Calculated properties

HfPbSi2O8 (Pmmm) | PBE | unit cell volume (Z = 1) 132.3 Å³ | volume per atom 11.03 Å³
HfNbRuN3 (P312) | HSE06 | unit cell volume 128.6 Å³ | number of atoms in the cell 12
bromine pentafluoride (Cmc2_1) | HSE06+D3(BJ) | unit cell volume 384.2 Å³ | number of atoms in the cell 24 | volume per atom 16.01 Å³
antimony (Pm-3m) | r²SCAN | unit cell volume (1 atom) 29.61 Å³ | volume per atom 29.61 Å³
SrHfAsN (P4/nmm) | r²SCAN | unit cell volume (8 atoms) 176.6 Å³
ScInAlN3 (P3m1) | PBEsol | unit cell volume 64.04 Å³ | number of atoms in the cell 6
ThZnPN (P3m1) | HSE06+D3 | unit cell volume (4 atoms) 70.68 Å³
Ni4AgSn2Sb (I4/mmm) | HISS | unit cell volume (16 atoms) 269.1 Å³ | volume per atom 16.82 Å³
SrMgPd2Hg (I-4m2) | PET-MAD-S 1.6 (machine-learned potential) | unit cell volume 221.0 Å³ | number of formula units Z 2
InAl2As3 (Pmn2_1) | r²SCAN | unit cell volume 294.9 Å³ | number of atoms in the cell 12
BiGaS3 (R3c) | PBEsol+D3 | unit cell volume (hexagonal axes) 642.9 Å³ | number of atoms in the cell 30
NaLaS2 (R-3m) | r²SCAN | unit cell volume (hexagonal axes, 12 atoms) 306.8 Å³
Hg4CdSe5 (I-4m2) | r2SCAN+rVV10 | unit cell volume 577.6 Å³ | number of formula units Z 2 | volume per atom 28.88 Å³
Hf2Zr5B4N4 (R-3m) | PBEsol | unit cell volume (hexagonal axes, Z = 3) 531.0 Å³
CaIrInSn (Amm2) | r²SCAN | unit cell volume 357.3 Å³ | number of formula units Z 4
AgZnAuSiTe4 (I-4) | HSE06+D3 | unit cell volume (16 atoms) 449.1 Å³ | volume per atom 28.07 Å³
In4SnTeBr4 (I4/m) | HSEsol | unit cell volume 664.0 Å³ | number of atoms in the cell 20 | volume per atom 33.20 Å³
Sr2IrRhN2 (Pmmm) | HSE06 | unit cell volume (6 atoms) 110.9 Å³
Ta2Ni3 (P4/nmm) | r²SCAN | unit cell volume 134.8 Å³ | number of formula units Z 2
KZnMoF6 (Imma) | r2SCAN+U | unit cell volume (36 atoms) 600.5 Å³
tetradymite (Bi2Te2S) (R-3m) | BEEF-vdW | unit cell volume (hexagonal axes) 512.5 Å³ | number of formula units Z 3
ZnSnCl6 (P3) | HSE06 | unit cell volume 611.6 Å³ | number of atoms in the cell 24
vacancy-ordered double perovskite cesium hexachloromolybdate(IV) | LDA | unit cell volume 967.0 Å³ | number of atoms in the cell 36
LaAuZnSb2 (P3m1) | r2SCAN+D3(BJ)-ATM | unit cell volume (Z = 1) 137.3 Å³